Calculated properties

| Compound | Space group | Case | Theory | K_0 [GPa] |
|---|---|---|---|---|
| Ca2Au4Ga3Sn | P-4m2 | - | DFT-r2SCAN | 79 |
| Cd4SbAsI2 | I-4 | - | DFT-PBEsol | 31 |
| MgMo6Se8 | P-1 | - | DFT-r2SCAN | 56 |
| ZrB | Pnma | with the lattice vectors of TiB | DFT-r2SCAN | 366 |
| Ti4In2CO | P-3m1 | - | DFT-r2SCAN | 136 |
| FePd8Cu2 | C2/m | - | DFT-r2SCAN | 180 |
| CaIrAuGa2 | P4/nmm | - | DFT-r2SCAN | 106 |
| Sc5Zr3 | Pmn21 | - | DFT-r2SCAN | 69 |
| CdHgZn2Te4 | P-42m | - | DFT-PBEsol | 46 |
| Li2CaSe2 | P-3m1 | - | r²SCAN+rVV10 | 44 |
| DySbTe2Se | R3m | - | r²SCAN+rVV10 | 32 |
| ZrTi3As2P2 | P3m1 | - | DFT-r2SCAN | 136 |
| ZrAgIn | P-62m | - | DFT-PBEsol | 112 |
| Li2B3O4N | I-4m2 | - | DFT-r2SCAN | 211 |
| FeZr2(PO4)3 | R-3c | - | r²SCAN+U | 107 |
| W4MoN5 | P-6m2 | - | PET-OMat-S (machine-learned potential) | 359 |
| Ba3Cr2O8 | Cc | - | r²SCAN+U | 79 |
| Al3SnGeSb3 | R3m | - | r²SCAN+rVV10 | 57 |
| Sc3Ag3Au2 | P-62m | - | DFT-r2SCAN | 96 |
| Ba2HfO4 | I4/mmm | - | DFT-r2SCAN | 120 |
| YTa7O19 | P-6c2 | - | DFT-r2SCAN | 202 |
| InGaSe2 | Fd-3m | - | DFT-PBEsol | 56 |
| La2Sc4Si3O2 | I4/mmm | - | DFT-r2SCAN | 91 |
| Sr2VN3 | Cmcm | - | DFT-r2SCAN | 95 |
| GaAl3N4 | Pm | - | DFT-r2SCAN | 207 |
| Ba3B2Se6 | C2/m | - | r²SCAN+rVV10 | 30 |
| Li4MoO5 | P-1 | - | r²SCAN+U | 88 |
| Ge3SiTe6 | R-3 | - | r²SCAN+rVV10 | 15 |
| Ti3Ir2Pt | P4/mmm | - | DFT-r2SCAN | 227 |
| Ba2TiO4 | P21/c | - | r²SCAN+U | 70 |
| Co4Pt5Cu | P4/mmm | - | EAM (force field) | 227 |
| LaGa6Al | P4/mmm | - | DFT-r2SCAN | 71 |